{"formula": "TaWB2", "sg": "Amm2, #38", "xc": "GGA-PBE", "total magnetic moment [μB per formula unit]": 0.00}
{"formula": "alpha-NiMoO4", "sg": "C2/m, #12", "xc": "r2SCAN+U", "remark": "the magnetic order is undecided", "total magnetic moment [μB per formula unit]": 2.00}
{"formula": "K2CuNbS4", "sg": "C2, #5", "xc": "r²SCAN", "total magnetic moment [μB per formula unit]": 0.00}
{"formula": "1T-FeCl2", "sg": "P-3m1, #164", "xc": "PW91", "remark": "other calculations of this phase find no net moment", "total magnetic moment [μB per formula unit]": 4.00}